Task: estimate the GGA-PBEsol result for CsRhPd2Sb2 (space group P-3m1).
Answer: volume of the unit cell (6 atoms) 148.4 Å³

Q: What does GGA-PBEsol give for CaPtCN (space group P4/nmm)?
A: The volume of the unit cell (8 atoms) is 102.9 Å³.

Task: estimate the r²SCAN result for TaMo2 (space group Cmmm).
Answer: volume of the unit cell (Z = 4) 196.3 Å³ and volume per atom 16.36 Å³

Q: What does PET-MAD-S 1.6 (machine-learned potential) give for cotunnite-type BaH2?
A: The volume of the unit cell (12 atoms) is 221.4 Å³.

Task: estimate the GFN1-xTB (tight binding) result for Pb5Se3Te2 (space group C2/m).
Answer: volume of the unit cell 549.2 Å³, number of formula units Z 2 and volume per atom 27.46 Å³

Q: What does r2SCAN+U give for Mg2CoMo2O5 (space group C2/m)?
A: The volume of the unit cell (40 atoms) is 406.8 Å³.

Q: What does HSE give for FrKTiCl6 (space group F-43m)?
A: The volume of the unit cell (36 atoms) is 1110 Å³.

Q: What does r2SCAN+U give for TlFeF3 (space group Cmmm)?
A: The volume of the unit cell (10 atoms) is 146.2 Å³ and the volume per atom is 14.62 Å³.

Task: estimate the r2SCAN+rVV10 result for SrSnGeO5 (space group P-1).
Answer: volume of the unit cell (Z = 2) 213.1 Å³

Task: estimate the r2SCAN+rVV10 result for LaMg3Sb3 (space group R3m).
Answer: volume of the unit cell (hexagonal axes) 644.7 Å³ and number of atoms in the cell 21

Task: estimate the r²SCAN result for 4H-SiC.
Answer: volume of the unit cell (Z = 4) 82.59 Å³ and volume per atom 10.32 Å³

Q: What does r2SCAN+D3(BJ) give for HfSn2Se6 (space group P-3m1)?
A: The volume of the unit cell is 233.7 Å³ and the number of atoms in the cell is 9.